| Crystal | Symmetry | Method | Result |
|---|---|---|---|
| AuGeAs | C2, monoclinic | optB86b-vdW | cell volume V (Z = 4) 261.4 Å³ |
| Si4CGe3 | P-4m2, tetragonal | DFT (PBEsol) | cell volume V (Z = 1) 145.3 Å³ |
| Ba6IrO2 | C2/m | DFT (r2SCAN) | cell volume V (18 atoms) 812.1 Å³ |
| VSn2PtSe8 (vanadium tin platinum selenide) | P3m1, trigonal | rVV10 | cell volume V 291.3 Å³; number of atoms in the cell 12 |